DFT results

NaCd2InSe2S2 (Fmm2) was studied in ωB97X, where its calculated band gap equals 6.28 eV.

Within r²SCAN, Sn2GeSi5 (P3m1) (+1.6% biaxial strain in the (0001) plane, other dimensions held) is found to have a lowest zone-center optical phonon frequency (negative if imaginary) of 50.66 cm-1.

Ba2GaO3 (Pc) was studied in PET-MAD, harmonic, on a structure that the potential relaxed and DFT didn't, where its lowest zone-center optical phonon frequency (MLIP, imaginary shown as negative) equals 35 cm-1, its maximum phonon frequency at Γ from a machine-learned interatomic potential (no NAC) equals 667 cm-1, its MLIP-predicted frequency of the softest cell-doubling mode (negative for an unstable mode) equals 25 cm-1, its wavenumber of the largest imaginary mode from a machine-learned force field (written as negative, 0 if absent) equals 0 cm-1, its maximum phonon frequency (machine-learning potential) equals 672 cm-1 and its average phonon frequency from a machine-learning interatomic potential equals 232 cm-1.

Within PET-OMat-S+D3(BJ) (machine-learned potential), C7H7ClO4 (P-1) ((010) in-plane biaxial strain of +4.5%) is found to have a strain energy per atom of 2.138 meV/atom and an avg. in-plane stress (+ = tension) of 0.583 GPa.